First-principles data

RuPt7Al8 (space group Pm-3m)
functional: LDA
remark: doubtful: it includes the strain energy of another functional's geometry
mixing enthalpy with respect to Pm-3m RuAl and Pm-3m PtAl: -16.12 meV/atom